When BaCuAgGe2 in I-4m2 is calculated with DFT-r2SCAN, the 4s-projected electron count per Ge site in the occupied bands is 1.6, the occupied Ge 4s band centre relative to EF is -8.34 eV, the 4p-projected electron count per Ge site in the occupied bands is 3.4 and the occupied Ge 4p band centre relative to EF is -2.45 eV.
We ran r²SCAN+rVV10 with HSE06 band edges on Ti on Nb's site in KCu2NbSe4 in Ama2 and found that its (-/0) defect level above the top of the valence band is 0.16 eV and its (-/0) defect level below the bottom of the conduction band is 2.05 eV.
When CrNb2O6 in C2/m, no. 12 is calculated with r²SCAN+U, the shortest Nb–O distance is 1.80 angstrom and the shortest Cr–O distance is 2.01 angstrom.
We ran DFT-r2SCAN on Ta2Si in I4/mcm, no. 140 and found that its upper limit of the phonon spectrum is 446 cm^-1, its average phonon frequency is 221 cm^-1, its Debye temp. (from avg. phonon frequency) is 423 K, its largest phonon band gap is 131 cm^-1, its energy of zero-point lattice vibrations is 41.0 meV atom⁻¹ and its cv at 298 K is 0.171 J/(g K).
When YNiPd in Imma is calculated with DFT-r2SCAN, the ΔEf is -0.58 eV/atom.
When Zr2Ni2In in Cmmm is calculated with DFT-r2SCAN, the abs(CQ) for Ni is 24.3 MHz, the position of the highest-frequency peak in the nickel NQR spectrum is 12.1 MHz, the Vzz(In) is -16.3 ×10²¹ V/m², the asymmetry parameter η of the In EFG tensor is 0.20, the abs(CQ) for In is 303 MHz and the position of the highest-frequency peak in the indium NQR spectrum is 50.4 MHz.
When K2NaIrH6 in Fm-3m, no. 225 is calculated with r²SCAN+D3(BJ), the ⟨ε∞⟩ is 3.242, the direction-averaged n(0) is 1.801 and the birefringence Δn (ne − no) is 0.000.
We ran PET-MAD-S 1.6 (machine-learned potential) on BaPtSb in P-6m2 and found that its atomic volume is 29.8 Å3/atom.
When TiNi2Ga2 in Pmmn, no. 59 is calculated with DFT-r2SCAN, the wavelength of the dip in R(λ) is 600 nm and the R_min at the reflectivity dip is 47 %.
When V3NiIr2 in Cmmm, no. 65 is calculated with DFT-r2SCAN, the real part of the dielectric function at 633 nm is 5.2 and the ε2 at 633 nm is 41.
When free holes in Ta2NiRuSn2 in I-42d, no. 122 is calculated with r²SCAN+SOC (remark: The undoped crystal's own electrons and holes change the coefficient by 10 μV/K or more up to 10¹⁹ per cm³ at 600 K and up to 10²⁰ at 900 K, and the second set's often at heavier doping and lower temperature too. Those values, of which some even have their sign reversed, hang on the gap, and on giving electrons and holes the same relaxation time. HSE06 gives these bands a gap of 0.64 eV), the peak thermoelectric power factor per relaxation time at 300 K for a thermopower magnitude of 100 μV/K or more is 2.9 ×10¹⁰ W/(m K² s).
When Fe4CoNi15 in P4/mmm, no. 123 is calculated with DFT-PBEsol, the compression modulus is 227 GPa.